First-principles data

When CaAlGeN3 (P21) is calculated with r²SCAN+rVV10, the total magnetic moment per formula unit is 0.00 μB. When NaFe₃TiO₇ (C2) is calculated with r²SCAN+U, the total magnetic moment per formula unit is 0.00 μB. When BaF₂ (P6̄2m) is calculated with r²SCAN, the total magnetic moment per formula unit is 0.00 μB. We ran r²SCAN on ZnTeO₄ (I4̄) and found that its total magnetic moment per formula unit is 0.00 μB. We ran PBEsol on CrRh₃ (Pm3̄m) (remark: other calculations of this phase find no net moment) and found that its total magnetic moment per formula unit is 1.14 μB. When TiOBr (Pmmn) is calculated with r²SCAN, the total magnetic moment per formula unit is 0.00 μB. We ran r²SCAN on MgGa₂N₂ (P6₃/mmc) and found that its total magnetic moment per formula unit is 0.00 μB. When Y₂IrGa₃ (P6₃/mmc) is calculated with r²SCAN, the total magnetic moment per formula unit is 0.00 μB.